Y2Au4Ga5 intermetallic (Fmmm, orthorhombic) / r2SCAN meta-GGA / avg. Bader vol. (Y) 16.2 Å3 / avg. Bader vol. (Au) 24.4 Å3 / avg. Bader vol. (Ga) 17.2 Å3
Mg4As3 (magnesium arsenide) (I-43d, cubic) / r2SCAN meta-GGA / avg. Bader vol. (Mg) 6.3 Å3 / avg. Bader vol. (As) 36.8 Å3
BaCaCuGe3 (barium calcium copper germanide) (Fmmm, orthorhombic) / r2SCAN meta-GGA / avg. Bader vol. (Ba) 26.4 Å3 / avg. Bader vol. (Ca) 15.8 Å3 / avg. Bader vol. (Cu) 20.6 Å3 / avg. Bader vol. (Ge) 27.6 Å3
MnRh2O6 (manganese rhodium oxide) (P42/mnm, tetragonal) / r2SCAN+U / avg. Bader vol. (Mn) 6.8 Å3 / avg. Bader vol. (Rh) 10.5 Å3 / avg. Bader vol. (O) 10.4 Å3
PdAg2Zn5 intermetallic (I4/mmm, tetragonal) / r2SCAN meta-GGA / avg. Bader vol. (Pd) 17.9 Å3 / avg. Bader vol. (Ag) 17.3 Å3 / avg. Bader vol. (Zn) 13.1 Å3
AgAsOSe (P21) / r2SCAN meta-GGA / avg. Bader vol. (Ag) 21.8 Å3 / avg. Bader vol. (As) 19.3 Å3 / avg. Bader vol. (O) 15.5 Å3 / avg. Bader vol. (Se) 27.9 Å3
C15H9I2N (P-1) / r2SCAN+rVV10 / avg. Bader vol. (C) 10.6 Å3 / avg. Bader vol. (H) 6.8 Å3 / avg. Bader vol. (N) 16.2 Å3 / avg. Bader vol. (I) 45.8 Å3
Cs2La2HfS6 (cesium lanthanum hafnium sulfide) (C2/m, monoclinic) / r2SCAN+rVV10 / avg. Bader vol. (Cs) 38.0 Å3 / avg. Bader vol. (La) 21.4 Å3 / avg. Bader vol. (Hf) 12.6 Å3 / avg. Bader vol. (S) 33.7 Å3
BaFe3P3O12 (Imma, orthorhombic) / r2SCAN+U / avg. Bader vol. (Ba) 24.5 Å3 / avg. Bader vol. (Fe) 9.0 Å3 / avg. Bader vol. (P) 2.8 Å3 / avg. Bader vol. (O) 14.5 Å3
H4O10USe2 (P21/c, monoclinic) / r2SCAN+rVV10 / avg. Bader vol. (U) 14.6 Å3 / avg. Bader vol. (H) 1.6 Å3 / avg. Bader vol. (Se) 12.8 Å3 / avg. Bader vol. (O) 16.2 Å3
TiSn(PO4)2 (P21/m) / r2SCAN+rVV10 / avg. Bader vol. (Ti) 7.5 Å3 / avg. Bader vol. (Sn) 21.8 Å3 / avg. Bader vol. (P) 2.8 Å3 / avg. Bader vol. (O) 15.2 Å3
La6CuAg intermetallic (I4/mmm, tetragonal) / r2SCAN meta-GGA / avg. Bader vol. (La) 33.1 Å3 / avg. Bader vol. (Cu) 27.9 Å3 / avg. Bader vol. (Ag) 31.0 Å3
YScCmSbO7 (Imma, orthorhombic) / r2SCAN meta-GGA / avg. Bader vol. (Y) 12.5 Å3 / avg. Bader vol. (Sc) 8.4 Å3 / average QTAIM atomic volume of Cm 16.9 Å3 / avg. Bader vol. (Sb) 9.0 Å3 / avg. Bader vol. (O) 13.6 Å3
VF3·3H2O (R3m, rhombohedral) / r2SCAN+U+rVV10 / avg. Bader vol. (V) 7.8 Å3 / avg. Bader vol. (O) 16.6 Å3 / avg. Bader vol. (H) 1.4 Å3 / avg. Bader vol. (F) 15.3 Å3
Mg2Pd2Zn15 (R-3m) / r2SCAN meta-GGA / avg. Bader vol. (Mg) 7.1 Å3 / avg. Bader vol. (Pd) 19.6 Å3 / avg. Bader vol. (Zn) 15.6 Å3
ZrTaB3 (zirconium tantalum boride) (Cmcm, orthorhombic) / r2SCAN meta-GGA / avg. Bader vol. (Zr) 11.3 Å3 / avg. Bader vol. (Ta) 13.4 Å3 / avg. Bader vol. (B) 9.5 Å3